First-principles data

With r2SCAN meta-GGA, we obtain for Cr₂BeS₄ (space group Fd3̄m, #227) a magnetic moment of 0.00 μB/formula unit.
With r2SCAN meta-GGA, we obtain for Re₃V₂ScC₄ (space group P6₃/mmc, #194) a magnetic moment of 0.00 μB/formula unit.
Calculations on Lu4AuTa11O36 (space group P-1) with r2SCAN meta-GGA yield a magnetic moment of 0.00 μB/formula unit.
With HSE06 hybrid DFT, we obtain for plutonium monoantimonide (space group P4/mmm, #123) (remark: doubtful: it relaxed to a cell whose proportions differ from the given one's by over 8%; other calculations of this phase find no net moment) a magnetic moment of 5.44 μB/formula unit.
With GGA-PBE, we obtain for LaGeO₂N (space group P2₁2₁2₁, #19) a magnetic moment of 0.00 μB/formula unit.
With r²SCAN+rVV10, we obtain for BeGe₂P₂ (space group P222, #16) a magnetic moment of 0.00 μB/formula unit.
Calculations on TaNb₂VSe₈ (space group Cmmm, #65) with GGA-PBEsol (remark: another spin order may be lower) yield a magnetic moment of 1.50 μB/formula unit.
With HSE06 hybrid DFT, we obtain for Pd₂EuSrAs₂ (space group Imm2, #44) (remark: another spin order may be lower) a magnetic moment of 6.84 μB/formula unit.
Calculations on Cd₈Te₇Se (space group F4̄3m, #216) with r²SCAN+rVV10 yield a magnetic moment of 0.00 μB/formula unit.
With GGA-PBEsol, we obtain for In₃Co₂Mn (space group P4/mmm, #123) (remark: another spin order may be lower) a magnetic moment of 2.53 μB/formula unit.
Calculations on Fe₂S₃N (space group Pm, #6) with GGA-PBEsol (remark: another spin order may be lower) yield a magnetic moment of 0.75 μB/formula unit.
With GGA-PBEsol, we obtain for PbVGe2 (space group P3m1) (remark: doubtful; another spin order may be lower) a magnetic moment of 0.80 μB/formula unit.
Calculations on spinel magnesium thioaluminate with GGA-PBEsol yield a magnetic moment of 0.00 μB/formula unit.
Calculations on Cs7O2Te (space group I4/mmm) with r²SCAN+rVV10 yield a magnetic moment of 0.00 μB/formula unit.
Calculations on Zn₂SiS₄ (space group I4̄2m, #121) with r2SCAN meta-GGA yield a magnetic moment of 0.00 μB/formula unit.
Calculations on johachidolite AlCaB₃O₇ with r2SCAN meta-GGA yield a magnetic moment of 0.00 μB/formula unit.
With r2SCAN meta-GGA, we obtain for Tl₄Rb₃I₇ (space group R3, #146) a magnetic moment of 0.00 μB/formula unit.
With r2SCAN meta-GGA, we obtain for Nb₂TaRbO₈ (space group P2/c, #13) a magnetic moment of 0.00 μB/formula unit.
With r²SCAN+rVV10, we obtain for Mn₂Li₂O₇ (space group C2/c, #15) (remark: the magnetic order is undecided) a magnetic moment of 2.00 μB/formula unit.
With revPBE, we obtain for trinickel phosphide (space group I4̄, #82) a magnetic moment of 0.00 μB/formula unit.
Calculations on Al₃CoPtRu (space group P4mm, #99) with GGA-PBEsol yield a magnetic moment of 0.24 μB/formula unit.
Calculations on In₂CdCsAs₃ (space group P4₂/mmc, #131) with r2SCAN meta-GGA yield a magnetic moment of 0.00 μB/formula unit.
Calculations on Cs2LiGaP2 (space group Ibam) with r²SCAN+rVV10 yield a magnetic moment of 0.00 μB/formula unit.
With r²SCAN+U, we obtain for TaMnBaO₅ (space group Pbam, #55) a magnetic moment of 0.00 μB/formula unit.
With r2SCAN meta-GGA, we obtain for Ti2NbBi (space group P4/mmm) a magnetic moment of 0.00 μB/formula unit.
With r2SCAN meta-GGA, we obtain for Pt₃NiH₂ (space group P3̄m1, #164) a magnetic moment of 0.00 μB/formula unit.
Calculations on AlPt₄Fe₃ (space group Pmmm, #47) with r2SCAN meta-GGA yield a magnetic moment of 10.67 μB/formula unit.
Calculations on SnSc₂O₅ (space group P2₁/c, #14) with r²SCAN+rVV10 yield a magnetic moment of 0.00 μB/formula unit.
With vdW-DF3-opt2, we obtain for BiBaO₂Br (space group C2/m, #12) a magnetic moment of 0.00 μB/formula unit.
Calculations on ZnSc26N27 (space group Fm-3m) with r2SCAN meta-GGA yield a magnetic moment of 0.00 μB/formula unit.
Calculations on SnVO₂ (space group R3̄m, #166) with HSE06 hybrid DFT (remark: other calculations of this phase find no net moment) yield a magnetic moment of 1.99 μB/formula unit.
With r2SCAN meta-GGA, we obtain for NiFeSb₄ (space group P2₁/c, #14) a magnetic moment of 0.00 μB/formula unit.